At the DFT (r2SCAN) level, CaGaN (P4/nmm) shows a lowest optical phonon frequency at Γ (imaginary shown as negative) of 83.05 1/cm, an average linear thermal expansion coefficient at 300 K of 13.16 ppm/K, an in-plane (⊥ c) coefficient of linear thermal expansion at 300 K of 16.35 ppm/K, a CTE ∥ c at 300 K of 6.777 ppm/K, an overall Grueneisen parameter (T = 300 K) of 1.468 and a C_P(T = 300 K) of 65.19 J/(mol K).
At the r2SCAN+rVV10 level, amorphous Hf0.51Zr0.25Al0.14Ti0.1O1.93 (remark: a learned potential made the glass) shows a phonon entropy S_ph (T = 300 K) of 2.24 k_B per atom and a zero-point vibrational energy of 71.4 meV/atom.
At the PBEsol+DMFT level, AgNiSb2 (P-3m1) shows a γ of 3.536 mJ/(mol K²).
According to DFT (r2SCAN), CaRu2C2 (Fddd) has a ΔE_hull of 6 meV/atom, a cohesive energy E_c of 6.12 eV atom⁻¹, a DOS at the Fermi level of 0.16 per eV per atom, a Sommerfeld parameter γ from the bare DOS at E_F of 1.90 mJ/(mol K²) and a density ρ of 6.58 g/cm^3.